Computed values

Q: What does r2SCAN + spin-orbit coupling give for n-type conduction in GaInBa₂O₅ (Imma)?
A: The highest power factor over relaxation time (300 K) is 2.2 ×10¹⁰ W/(m K² s), the highest power factor over relaxation time (600 K) is 6.1 ×10¹⁰ W/(m K² s) and the highest power factor over relaxation time (900 K) is 11 ×10¹⁰ W/(m K² s).